First-principles data

r²SCAN predicts that Ba₅Al₉ (#166) has a net moment per formula unit of 0.00 μB.

r²SCAN predicts that Ce₅ThP₆ (#12) has a net moment per formula unit of 4.84 μB.

r²SCAN gives MnCr₂Te₄ (#12) a net moment per formula unit of 1.28 μB.

AM05 predicts that MnGaAl (#131) (remark: other calculations of this phase find no net moment) has a net moment per formula unit of 1.24 μB.

r²SCAN gives Nb2Ni5 (Ibam) a net moment per formula unit of 0.00 μB.

r²SCAN gives ZrCoRuAl (#216) a net moment per formula unit of 0.00 μB.

r²SCAN+rVV10 gives FeB₄ (#58) (remark: the magnetic order is undecided) a net moment per formula unit of 0.17 μB.

r²SCAN gives Ho₃Pd₄Ge₄ (#71) (remark: 4f moments left out) a net moment per formula unit of 0.00 μB.

r²SCAN+rVV10 predicts that B₁₄Se₅ (#8) has a net moment per formula unit of 0.00 μB.

r²SCAN gives Ti₃B₄C₂ (#166) a net moment per formula unit of 0.00 μB.

r²SCAN+rVV10 predicts that RaBaPo2Te2 (C2) has a net moment per formula unit of 0.00 μB.

rev-vdW-DF2 gives NHS2F6 (Imm2) a net moment per formula unit of 0.00 μB.

r²SCAN predicts that Hf9Os3AlSi (P63/mmc) has a net moment per formula unit of 0.00 μB.

LDA (VWN) predicts that MoFeGa₂Ge₂ (#115) (remark: another spin order may be lower) has a net moment per formula unit of 2.15 μB.

PBE gives Ba2AsI (R-3m) a net moment per formula unit of 0.00 μB.

r²SCAN predicts that LiMnC (#129) has a net moment per formula unit of 0.00 μB.

TM predicts that Li₂CrOBr₅ (#8) (remark: another spin order may be lower) has a net moment per formula unit of 1.00 μB.

PBEsol+SOC gives MoFeIrGe (F-43m) (remark: not the ground state) a net moment per formula unit of 2.28 μB.

r²SCAN+rVV10 predicts that WMo₂Co₂ (#107) (remark: another spin order may be lower) has a net moment per formula unit of 2.09 μB.

r²SCAN gives RbLiMoO4 (P63) a net moment per formula unit of 0.00 μB.

r²SCAN gives SrFe2Al3 (Cmcm) a net moment per formula unit of 0.00 μB.

r²SCAN+rVV10 gives Cd₄Te₂SeS (#121) a net moment per formula unit of 0.00 μB.

PBE gives CsPd₂AuTe₄ (#65) a net moment per formula unit of 0.00 μB.

r²SCAN+rVV10 gives NaUCl₆ (#163) (remark: the magnetic order is undecided) a net moment per formula unit of 1.00 μB.

r²SCAN predicts that TlNbO4 (P2/c) has a net moment per formula unit of 0.00 μB.

HSE06 predicts that NaMnSi₂O₆ (#15) (remark: the magnetic order is undecided) has a net moment per formula unit of 4.0 μB.

r²SCAN predicts that Hf₄Mn₂In₅ (#10) has a net moment per formula unit of 4.46 μB.

PBE gives mcconnellite (CuCrO₂) (remark: in its own antiferromagnetic order) a net moment per formula unit of 0.00 μB.

LDA predicts that Cr4AlSnC2 (P-6m2) (remark: another spin order may be lower) has a net moment per formula unit of 1.14 μB.

BLYP predicts that Ta₂CrMn₂V (#12) (remark: another spin order may be lower) has a net moment per formula unit of 1.59 μB.

r²SCAN+rVV10 predicts that Fe2SiO3Se (P-1) has a net moment per formula unit of 0.00 μB.

rev-vdW-DF2 gives TaV₃Te₈ (#166) a net moment per formula unit of 3.23 μB.